DFT results

[BEEF-vdW] Zn3HfRh8 [P3m1, #156]: cell volume = 190.5 Å³, number of formula units Z = 1
[r2SCAN+D3] YbCl2 [Pbca, #61]: unit cell volume (Z = 8) = 582.7 Å³, volume per atom = 24.28 Å³
[PBE+D3(BJ)] HfMoSe4 [P2/m, #10]: unit cell volume (6 atoms) = 127.0 Å³
[r2SCAN meta-GGA] RuIn3 [P4_2/mnm, #136]: cell volume V = 361.1 Å³, number of formula units Z = 4, volume per atom = 22.57 Å³
[RPBE] MgZnTe2 [P-4m2]: cell volume V = 132.1 Å³, number of formula units Z = 1
[WC] Cu3P [Pm-3m, #221]: volume of the conventional unit cell (4 atoms) = 81.61 Å³
[r2SCAN+rVV10] stannite CuZn2GaSe4 [I-42m, #121]: unit-cell volume (Z = 2) = 351.5 Å³
[r2SCAN meta-GGA] HfTi2N2 [R-3m, #166]: unit cell volume (hexagonal axes) = 181.8 Å³, number of formula units Z = 3